- Mg2Nb2MoO8 (C2/c): r2SCAN+U unit cell volume (52 atoms) 593.3 Å³, volume per atom 11.41 Å³